DFT results

WC run on FeRh5 (space group P4/mmm) finished: net moment = 0.00 μB/formula unit